First-principles data

Crystal; Space group; Case; Theory; Remark; Result
c-BN; -; V_N-O_N associate; PBE0; "O_N–v_N can rearrange into a lower defect; at or just beyond a band edge in HSE06"; "trap level Et − Ev (2+/3+) 0.34 eV; trap depth Ec − Et (2+/3+) 6.21 eV"
UPH; P-6m2; -; DFT-r2SCAN; -; "U local moment 1.61 Bohr magnetons; P local moment -0.10 Bohr magnetons"